First-principles data

TiMnAl₂ [Cmcm, #63] by r²SCAN + SOC → magnetocrystalline anisotropy constant 0.22 MJ/m³, magnetic anisotropy energy (MAE) 0.085 meV per magnetic atom, μ₀H_K 1.1 T, magnetic hardness parameter √(K/(μ₀M_s²)) 1.07, upper limit of the energy product 47 kJ/m³, total spin magnetisation (μ₀M_spin) 0.49 T
Li₂CrVO₄ [C2/m, #12] by r²SCAN + SOC → magnetocrystalline anisotropy constant 0.16 MJ/m³, magnetic anisotropy energy (MAE) 0.036 meV per magnetic atom, total spin magnetisation (μ₀M_spin) 0.16 T
CsLiMoBr₆ [C2, #5] by r²SCAN + SOC → magnetocrystalline anisotropy constant 0.14 MJ/m³, magnetic anisotropy energy (MAE) 0.27 meV per magnetic atom, total spin magnetisation (μ₀M_spin) 0.07 T
Ca₂NiCoN₂ [Pmmm, #47] by r²SCAN + SOC → magnetocrystalline anisotropy constant 1.02 MJ/m³, magnetic anisotropy energy (MAE) 0.28 meV per magnetic atom